## HgCdTe2 (space group Pmn21)
r²SCAN+rVV10 results
energy above the convex hull: 9 meV/atom
cohesive energy: 2.10 eV/atom
crystal density: 6.80 g cm⁻³
SOC-corrected formation energy: -0.334 eV/atom

## Tl2ReBr6 (space group Fm-3m)
r²SCAN+rVV10 results
energy above the convex hull: 0.0 meV/atom
cohesive energy: 3.12 eV/atom
crystal density: 6.65 g cm⁻³
SOC-corrected formation energy: -0.672 eV/atom

## C28H18N4O8Zn2 (space group P-1)
r²SCAN+rVV10 results
energy above the convex hull: 201 meV/atom
cohesive energy: 5.35 eV/atom
crystal density: 1.84 g cm⁻³

## Rb2KBi2Cl9 (space group P321)
r²SCAN+rVV10 results
energy above the convex hull: 44 meV/atom
cohesive energy: 3.10 eV/atom
crystal density: 3.50 g cm⁻³
SOC-corrected formation energy: -1.652 eV/atom

## Li2AgPuBr8 (space group P-1)
r²SCAN+U results
energy above the convex hull: 49 meV/atom
crystal density: 4.57 g cm⁻³

## TlSmSe2 (space group R-3m)
r²SCAN+rVV10 results
remark: 4f levels left out
energy above the convex hull: 0.0 meV/atom
crystal density: 7.20 g cm⁻³
SOC-corrected formation energy: -1.564 eV/atom
observed: TlSmSe2 (monoclinic): density 6.94 g/cm³ (X-ray)

## C12H12CuN4O4 (space group C2/c)
r²SCAN+rVV10 results
energy above the convex hull: 189 meV/atom
cohesive energy: 5.00 eV/atom
crystal density: 1.83 g cm⁻³

## C14H14Cl2CoN4 (space group P21)
r²SCAN+rVV10 results
energy above the convex hull: 234 meV/atom
cohesive energy: 4.88 eV/atom
crystal density: 1.70 g cm⁻³

## C7H7ClCuNO2 (space group P21/c)
r²SCAN+rVV10 results
energy above the convex hull: 188 meV/atom
cohesive energy: 4.88 eV/atom
crystal density: 2.09 g cm⁻³

## BiMgInCl6 (space group P-31c)
r²SCAN+rVV10 results
energy above the convex hull: 84 meV/atom
cohesive energy: 3.14 eV/atom
crystal density: 3.49 g cm⁻³
SOC-corrected formation energy: -1.440 eV/atom

## C6H3ClN2O4 (space group P21/c)
r²SCAN+rVV10 results
energy above the convex hull: 640 meV/atom
cohesive energy: 4.81 eV/atom
crystal density: 1.78 g cm⁻³

## C19H16BrNO (space group P21)
r²SCAN+rVV10 results
energy above the convex hull: 218 meV/atom
cohesive energy: 5.12 eV/atom
crystal density: 1.60 g cm⁻³

## Rb2CuI3 (space group C2/c)
r²SCAN+rVV10 results
energy above the convex hull: 24 meV/atom
cohesive energy: 2.87 eV/atom
crystal density: 4.33 g cm⁻³
SOC-corrected formation energy: -1.167 eV/atom

## Cu2CmO4 (space group I41/a)
r²SCAN+U results
energy above the convex hull: 0.0 meV/atom
crystal density: 9.07 g cm⁻³
net magnetisation: 0.00 μB per formula unit
SOC-corrected formation energy: -1.809 eV/atom

## CsNH2SO3 (cesium sulfamate) (space group Pnma)
r²SCAN results
energy above the convex hull: 86 meV/atom
cohesive energy: 3.93 eV/atom
crystal density: 3.16 g cm⁻³

## Fr2ScInF6 (space group Fm-3m)
r²SCAN results
energy above the convex hull: 26 meV/atom
crystal density: 5.76 g cm⁻³
SOC-corrected formation energy: -3.267 eV/atom

## Na2CdSnSe2S2 (space group C2)
r²SCAN+rVV10 results
energy above the convex hull: 36 meV/atom
cohesive energy: 3.24 eV/atom
crystal density: 4.26 g cm⁻³
SOC-corrected formation energy: -0.908 eV/atom

## GaSAt (space group P21/c)
r²SCAN+rVV10 results
energy above the convex hull: 21 meV/atom
crystal density: 5.74 g cm⁻³
SOC-corrected formation energy: -0.548 eV/atom

## TlN2F (space group Cm)
r²SCAN+rVV10 results
energy above the convex hull: 106 meV/atom
cohesive energy: 4.07 eV/atom
crystal density: 4.75 g cm⁻³
SOC-corrected formation energy: -0.821 eV/atom

## Li2La2O2TeSe (space group P4mm)
r²SCAN results
energy above the convex hull: 6 meV/atom
cohesive energy: 5.28 eV/atom
crystal density: 5.41 g cm⁻³
SOC-corrected formation energy: -2.594 eV/atom

## NaMoSbO5 (space group P21/c)
r²SCAN results
energy above the convex hull: 0.0 meV/atom
cohesive energy: 4.90 eV/atom
crystal density: 4.15 g cm⁻³
SOC-corrected formation energy: -1.961 eV/atom

## Tl2Pb2NpO6 (space group C2/m)
r²SCAN+U results
energy above the convex hull: 71 meV/atom
crystal density: 8.62 g cm⁻³

## MnP2O7 (space group P21)
r²SCAN+U results
energy above the convex hull: 10 meV/atom
crystal density: 3.19 g cm⁻³

## Rb2HgBr3Cl (space group Immm)
r²SCAN+rVV10 results
energy above the convex hull: 30 meV/atom
cohesive energy: 2.61 eV/atom
crystal density: 4.37 g cm⁻³
SOC-corrected formation energy: -1.444 eV/atom